Simulation summary

MgCdZrGeO6 (R3); SevenNet-0 (machine-learned potential); volume of the conventional unit cell (hexagonal axes, 30 atoms) 347.7 Å³
PbSeO3 (P2_1/m); GGA-PBE; volume of the conventional unit cell (Z = 2) 169.1 Å³
TiTa5C6 (titanium tantalum carbide) (C2/m); r²SCAN; volume of the conventional unit cell 263.0 Å³; number of atoms in the cell 24
SrCd2O3 (strontium cadmium oxide) (Immm); HSE06; volume of the conventional unit cell (12 atoms) 179.6 Å³
intermetallic NiPt2Zn (P4/mmm); GGA-PBEsol; volume of the conventional unit cell (4 atoms) 53.44 Å³
BaTiS3 (P63mc); r²SCAN; volume of the conventional unit cell (Z = 2) 234.2 Å³
PbSi5Ge6 (P3m1); r²SCAN; volume of the conventional unit cell 272.8 Å³; number of atoms in the cell 12
FeTi2Te4 (iron titanium telluride) (C2/m); HSEsol+SOC; volume of the conventional unit cell (14 atoms) 296.8 Å³; volume per atom 21.20 Å³
Bi2Ga4O9 (Pbam); r²SCAN; volume of the conventional unit cell 390.9 Å³; number of atoms in the cell 30
CeMgBiSb (P4/nmm); PET-OMat-S (machine-learned potential); volume of the conventional unit cell (Z = 2) 226.6 Å³
CdCl2-type CoCl2 (R-3m); GGA-PBE; volume of the conventional unit cell (hexagonal axes, 9 atoms) 218.2 Å³; volume per atom 24.25 Å³
Ra4Hg4As (radium mercury arsenide) (P-3m1); r2SCAN+D4; volume of the conventional unit cell 374.6 Å³; number of atoms in the cell 9
Li2GeS3 (Imm2); BLYP; volume of the conventional unit cell 259.1 Å³; number of formula units Z 2
MgAl2SnO6 (magnesium aluminum tin oxide) (R3); r²SCAN; volume of the conventional unit cell (hexagonal axes, 30 atoms) 293.1 Å³
PbCaHf2O6 (lead calcium hafnium oxide) (P4/mmm); SevenNet-l3i5 (machine-learned potential); volume of the conventional unit cell (Z = 1) 141.0 Å³
CsRb2K2LiBi2 (R-3m); mBEEF; volume of the conventional unit cell (hexagonal axes) 1040 Å³; number of formula units Z 3; volume per atom 43.35 Å³
intermetallic FeCo3Ni3 (R3m); GGA-PBEsol; volume of the conventional unit cell (hexagonal axes) 219.7 Å³; number of formula units Z 3
intermetallic Ba5SrLa2Cd8 (I4/mmm); GGA-PBEsol; volume of the conventional unit cell 1063 Å³; number of formula units Z 2; volume per atom 33.23 Å³
Pb2Bi2Te5 (lead bismuth telluride) (P-3m1); HSE06+D3; volume of the conventional unit cell (Z = 1) 291.8 Å³
K2PdF4 (potassium palladium fluoride) (C2/m); r²SCAN; volume of the conventional unit cell 240.1 Å³; number of formula units Z 2; volume per atom 17.15 Å³
Ga2Al3P4As (Imm2); GGA-PBEsol; volume of the conventional unit cell 415.9 Å³; number of atoms in the cell 20; volume per atom 20.79 Å³
KTlTeSe4 (Cm); PET-OMat-S (machine-learned potential); volume of the conventional unit cell (Z = 2) 437.5 Å³
intermetallic Ti3InZn2 (P4/mmm); GGA-PBEsol; volume of the conventional unit cell 96.23 Å³; number of atoms in the cell 6
KSn4P3O12 (R3c); GGA-PBE; volume of the conventional unit cell (hexagonal axes) 2226 Å³; number of formula units Z 6; volume per atom 18.55 Å³